formula & symmetry & method & result \\
\hline
Y2SiI2 & P-3m1 & r2SCAN+rVV10 shifted to the HSE06 gap & refractive index at 589 nm (E ⊥ c) 1.88; refractive index along the c axis at 589 nm 3.29 \\
zinc pyrophosphate (Zn$_2$P$_2$O$_7$) & C2, monoclinic & r2SCAN shifted to the HSE06 gap & n(589 nm) at 44° from the a axis 1.56; refractive index along the b axis at 589 nm 1.56; n (λ = 589 nm, E at 24° to c) 1.57 \\
RaZr(AsO$_4$)$_2$ & C2/m, monoclinic & r2SCAN shifted to the HSE06 gap & refractive index along the b axis at 589 nm 1.73; n(589 nm) at 18° from the a axis 1.74; n (λ = 589 nm, E at 22° to c) 1.77 \\
Na$_2$DyTmSe$_4$ & P2/m, monoclinic & r2SCAN+rVV10 shifted to the HSE06 gap & refractive index along c* at a wavelength of 589 nm 2.40; refractive index along the b axis at 589 nm 2.58; n$_a$(589 nm) 2.58 \\
Ca2Bi10O17 & Cm & r2SCAN+rVV10 shifted to the HSE06 gap & n (λ = 589 nm, E at 6° to c) 2.32; principal refractive index at 589 nm (axis close to the bc-plane normal) 2.44; refractive index along the b axis at 589 nm 2.46 \\
CsLaTiS$_4$ & P2$_1$/m, monoclinic & r2SCAN+rVV10 shifted to the HSE06 gap & refractive index along c* at a wavelength of 589 nm 2.31; refractive index along the b axis at 589 nm 2.37; n$_a$(589 nm) 2.45 \\
Mn3CeBa4O12 & R-3m & r2SCAN+U shifted to the HSE06 gap & refractive index at 589 nm (E ⊥ c) 2.25; refractive index along the c axis at 589 nm 2.35 \\
PtSn$_3$S$_8$ & R-3m, rhombohedral & r2SCAN+rVV10 shifted to the HSE06 gap & refractive index at 589 nm (E ⊥ c) 3.12; refractive index along the c axis at 589 nm 2.77 \\
Ra$_2$Ag$_5$CmS$_6$ & C2/m, monoclinic & r2SCAN shifted to the HSE06 gap & n(589 nm) at 26° from the a axis 2.67; refractive index along the b axis at 589 nm 2.70; n (λ = 589 nm, E at 30° to c) 2.77 \\
Rb$_3$NaAg$_2$Bi$_2$ & Pm, monoclinic & r2SCAN+rVV10 shifted to the HSE06 gap & n(589 nm) at 33° from the a axis 3.41; refractive index along the b axis at 589 nm 4.32; n (λ = 589 nm, E at 46° to c) 4.85 \\
Sr3Fe3NbSi2O14 & P321 & r2SCAN+U shifted to the HSE06 gap & refractive index at 589 nm (E ⊥ c) 1.90; refractive index along the c axis at 589 nm 1.97 \\
RbBrCl2 & R-3m & r2SCAN+rVV10 shifted to the HSE06 gap & refractive index at 589 nm (E ⊥ c) 1.64; refractive index along the c axis at 589 nm 2.59 \\
La$_4$Al$_6$O$_{15}$ & C2/c, monoclinic & r2SCAN shifted to the HSE06 gap & refractive index along the b axis at 589 nm 1.81; n(589 nm) at 28° from the a axis 1.82; n (λ = 589 nm, E at 31° to c) 1.83 \\
BaSr$_2$F$_6$ & I4/mmm, tetragonal & r2SCAN shifted to the HSE06 gap & refractive index at 589 nm (E ⊥ c) 1.48; refractive index along the c axis at 589 nm 1.49 \\
strontium dithionate (SrS$_2$O$_6$) & R3, rhombohedral & r2SCAN+rVV10 shifted to the HSE06 gap & refractive index at 589 nm (E ⊥ c) 1.57; refractive index along the c axis at 589 nm 1.55 \\
MnGe$_2$O$_6$ & P4$_2$/mnm, tetragonal & r2SCAN+U shifted to the HSE06 gap & refractive index at 589 nm (E ⊥ c) 2.28; refractive index along the c axis at 589 nm 2.42 \\
Ba4Bi2S & I4/mmm & r2SCAN shifted to the HSE06 gap + spin-orbit coupling & refractive index at 589 nm (E ⊥ c) 3.24; refractive index along the c axis at 589 nm 3.50 \\
C$_4$H$_8$CuN$_2$O$_4$ & P2$_1$/c, monoclinic & r2SCAN+rVV10 shifted to the HSE06 gap & n(589 nm) at 53° from the a axis 1.58; refractive index along the b axis at 589 nm 1.64; n (λ = 589 nm, E at 31° to c) 1.81 \\
Ni(SO$_4$)$_2$ & R3, rhombohedral & r2SCAN+U shifted to the HSE06 gap & refractive index at 589 nm (E ⊥ c) 1.95; refractive index along the c axis at 589 nm 1.83 \\
Gd$_3$ReO$_7$ & Cmcm, orthorhombic & r2SCAN shifted to the HSE06 gap & n$_a$(589 nm) 1.82; refractive index along the b axis at 589 nm 2.07; refractive index along the c axis at 589 nm 2.51 \\
ScSe$_2$ & P-1, triclinic & r2SCAN+rVV10 shifted to the HSE06 gap & n(589 nm) at 41° from the a axis 2.89; n (λ = 589 nm, E at 29° to c) 3.11; refractive index at 589 nm in a direction 43° from the b axis 4.38 \\
C$_5$H$_7$N$_3$O$_4$ & P-1, triclinic & r2SCAN+rVV10 shifted to the HSE06 gap & refractive index at 589 nm in a direction 42° from the b axis 1.44; n(589 nm) at 36° from the a axis 1.83; n (λ = 589 nm, E at 22° to c) 1.85 \\
C$_{12}$H$_{12}$Br$_4$CuN$_2$ & P-1, triclinic & r2SCAN+rVV10 shifted to the HSE06 gap & refractive index at 589 nm in a direction 44° from the b axis 1.78; n (λ = 589 nm, E at 32° to c) 1.89; n(589 nm) at 38° from the a axis 2.00 \\
C8H6N2O2 & P-1 & r2SCAN+rVV10 shifted to the HSE06 gap & n(589 nm) at 28° from the a axis 1.54; refractive index at 589 nm in a direction 11° from the b axis 1.99; n (λ = 589 nm, E at 14° to c) 2.71 \\
PaOSI & R3m, rhombohedral & r2SCAN+rVV10 shifted to the HSE06 gap & refractive index at 589 nm (E ⊥ c) 3.33; refractive index along the c axis at 589 nm 3.15 \\
C3H5N2O4PZn & P21/c & r2SCAN+rVV10 shifted to the HSE06 gap & refractive index along the b axis at 589 nm 1.59; n(589 nm) at 3° from the a axis 1.66; refractive index at 589 nm for light polarized nearly perpendicular to the ab plane 1.70 \\
K2SrUSe4 & P2/m & r2SCAN+rVV10 shifted to the HSE06 gap & n (λ = 589 nm, E at 34° to c) 2.07; n(589 nm) at 16° from the a axis 2.24; refractive index along the b axis at 589 nm 2.26 \\
K$_2$PuBr$_4$Cl$_2$ & C2/m, monoclinic & r2SCAN+rVV10 shifted to the HSE06 gap & principal refractive index at 589 nm (axis close to the bc-plane normal) 1.85; refractive index along the b axis at 589 nm 1.91; n (λ = 589 nm, E at 3° to c) 1.98 \\
Rb$_2$FeF$_5$ & P4/mmm, tetragonal & r2SCAN+U shifted to the HSE06 gap & refractive index at 589 nm (E ⊥ c) 1.45; refractive index along the c axis at 589 nm 1.44 \\
Tl$_2$O$_2$BrCl & Pmm2, orthorhombic & r2SCAN+rVV10 shifted to the HSE06 gap & n$_a$(589 nm) 2.51; refractive index along the b axis at 589 nm 2.43; refractive index along the c axis at 589 nm 2.48 \\
Ca$_4$AsS$_2$Cl & I4/mmm, tetragonal & r2SCAN shifted to the HSE06 gap & refractive index at 589 nm (E ⊥ c) 2.45; refractive index along the c axis at 589 nm 2.55 \\
CsSrVBr$_6$ & P312, trigonal & r2SCAN+U+rVV10 shifted to the HSE06 gap & refractive index at 589 nm (E ⊥ c) 1.77; refractive index along the c axis at 589 nm 1.75 \\